Computed values

At the r²SCAN level, vanadium digermanide (I4/mcm) shows a C_abs/V of a small sphere in water (400–700 nm) of 9.2 μm²/μm³ and a C_abs/V of a small sphere in water (700–1350 nm) of 4.4 μm²/μm³.
According to r2SCAN with HSE06 band edges, Si on As's site in ZnAs (Pbca) (in the growth that favours it most) has a defect formation energy E^f for a mid-gap Fermi level of 0.98 eV.